formula, symmetry, theory, result
Ru8SiGe3, Pm, PET-OMat-S (machine-learned potential), conventional cell volume (12 atoms) 166.0 Å³; volume per atom 13.83 Å³
zincblende boron antimonide, -, HSE06, unit cell volume (Z = 4) 142.7 Å³
CaPtIrO6, P-31c, r2SCAN, cell volume 232.4 Å³; number of atoms in the cell 18; volume per atom 12.91 Å³
Ba2PdO2Cl2, I4/mmm, r2SCAN, unit cell volume 290.4 Å³; number of atoms in the cell 14